{"formula": "ScFeGe", "sg": "I4/mmm", "case": "spins alternating (100) planes", "xc": "AM05", "magnetic moment [μB/atom]": 0.00}
{"formula": "monoclinic Cl5NpSn", "sg": "P21/m", "xc": "r2SCAN+rVV10", "magnetic moment [μB/atom]": 0.00}
{"formula": "orthorhombic CoPt5", "sg": "Cmmm", "xc": "r2SCAN", "magnetic moment [μB/atom]": 0.60}
{"formula": "CuZnIrO4", "sg": "Imma", "xc": "r2SCAN+U", "magnetic moment [μB/atom]": 0.00}
{"formula": "ScS2", "sg": "C2/c", "xc": "r2SCAN+rVV10", "magnetic moment [μB/atom]": 0.00}
{"formula": "orthorhombic P6PdPt2", "sg": "Pnnm", "xc": "r2SCAN+rVV10", "magnetic moment [μB/atom]": 0.00}
{"formula": "rhombohedral Mn2TiW2", "sg": "R-3m", "xc": "r2SCAN", "magnetic moment [μB/atom]": 0.00}
{"formula": "orthorhombic AgAu4Rb", "sg": "Cmmm", "xc": "r2SCAN", "magnetic moment [μB/atom]": 0.00}